Formula, Space group, Functional, Volume of the unit cell (14 atoms) [Å³], Volume per atom [Å³]
AgAu5In4Sb4, "P-1, triclinic", MACE-MPA-0 (machine-learned potential), 350.3, 25.02